Computed values

Calculations on Sr2NiRh2 (Cmce) with r²SCAN yield a total magnetic moment per atom of 0.0 Bohr magnetons per atom.
Calculations on orthorhombic InGaN2(100) [wurtzite (11-20)] with a cubic Cu(100) overlayer with r2SCAN+rVV10 yield a shortest nearest-neighbour distance across the interface of 1.99 Å and an interfacial dipole of 0.429 eV.
Calculations on KNaSmNbO5 (P4/nmm) with r²SCAN yield a root-mean-square displacement of K along one axis at 298 K of 0.163 Å, a root-mean-square displacement of Na along one axis at 298 K of 0.092 Å, a root-mean-square displacement of Sm along one axis at 298 K of 0.075 Å, a root-mean-square displacement of Nb along one axis at 298 K of 0.069 Å and a root-mean-square displacement of O along one axis at 298 K of 0.099 Å.
Calculations on Co2TiIn (P4/mmm) with r²SCAN yield an EFG Vzz (Co) of -2.49 ×10²¹ V/m², a η of the EFG at Co of 0.00, a Co quadrupolar coupling constant CQ (absolute value) of 25.3 MHz, a highest nuclear quadrupole resonance frequency of cobalt of 5.42 MHz, an EFG Vzz (Ti) of 2.54 ×10²¹ V/m² and a η of the EFG at Ti of 0.00.
Calculations on bcc Fe (Im-3m) with GGA-PBEsol yield a cell parameter a of 2.785 Å, a calculated density of 8.590 g/cm³, an average distance from each atom to its closest neighbor of 2.412 Å, a shortest Fe–neighbor distance in the first coordination shell of 2.412 Å and a longest center-to-vertex distance in the Fe coordination polyhedron of 2.412 Å. Measurements on Fe (Im-3m) find a = 2.87 Å (298 K) and a density of 7.86 g/cm³ (bc cubic, 293 K).
With r2SCAN+rVV10, we obtain for CoSi2(110) with a Cu(001) overlayer a work of separation of 3.28 J m-2, a min(W_sep, 2γ_metal) of 3.28 J m-2, a wetting angle θ of 52 ° and a metal–substrate distance of 1.98 Å.
With rev-vdW-DF2, we obtain for SnO (Pmn21) (+1.2% shear strain between [100] and [001]) (remark: doubtful: it relaxed to a cell whose proportions differ from the given one's by over 8%) a lowest zone-center optical phonon frequency (negative if imaginary) of 87.12 1/cm.
With r²SCAN, we obtain for Ce2Pd21Si6 (Fm-3m) an EFG Vzz (Ce) of 0.00 ×10²¹ V/m², an EFG Vzz (Si) of 1.94 ×10²¹ V/m² and a η of the EFG at Si of 0.00.
With GW (G₀W₀@r2SCAN), we obtain for Ba2ZnAs2 (Ibam) a calculated minimum direct band gap of 1.53 eV, a quasiparticle residue at the top of the valence band of 0.76, a quasiparticle residue at the bottom of the conduction band of 0.78, a calculated energy gap including spin-orbit interaction of 1.32 eV and a calculated smallest direct gap including spin–orbit coupling (SOC) of 1.44 eV.
Calculations on Ba2Sr6Ti5Re3O24 (R-3) with r2SCAN+U yield a volume per atom of 12 Å³ per atom.
With r2SCAN + SOC, we obtain for hole carriers in Ag2HgSiTe2Se2 (C2) (remark: The undoped crystal's own electrons and holes change the coefficient by 10 μV/K or more up to 10¹⁸ per cm³ at 600 K and up to 10¹⁹ at 900 K, and the second set's often at heavier doping and lower temperature too. Those values, of which some even have their sign reversed, hang on the gap, and on giving electrons and holes the same relaxation time. r2SCAN usually makes a gap too narrow. HSE06 gives these bands a gap of 0.88 eV) a thermopower S with 1e+18 carriers/cm³ at 900 K of -150 μV K⁻¹, a thermopower S with 1e+19 carriers/cm³ at 900 K of 343 μV K⁻¹, a thermopower S with 1e+20 carriers/cm³ at 900 K of 316 μV K⁻¹ and a thermopower S with 1e+21 carriers/cm³ at 900 K of 143 μV K⁻¹.
With r²SCAN, we obtain for Hf5Ir3 (P6122) a DOS(EF) of 0.80 per eV per atom.
With r2SCAN+rVV10, we obtain for C2H7N4NaO2 (Pnma) (remark: has imaginary modes) a lowest phonon frequency ω_min (imaginary shown as negative) of -99 1/cm, an ω_max of 3593 1/cm and a maximum longitudinal phonon frequency at the Gamma point of 3593 1/cm.
Calculations on Sr2Sc2O5 (Ima2) with the Wannier-Mott model (on r2SCAN's masses and permittivity) yield an Eb (Wannier-Mott) of 0.402 eV and a Wannier-Mott exciton radius of 4.8 Å.
Calculations on Rb2EuF6 (P-3m1) with r²SCAN yield a depth of the opposite-spin VBM below the overall VBM of 0.60 eV and an E_CBM(opposite spin) − E_CBM of 3.70 eV.
With GGA-PBEsol, we obtain for HfRu2TiO8 (Cmm2) (remark: without LO-TO splitting) a highest-frequency Γ mode without LO–TO splitting of 735 1/cm.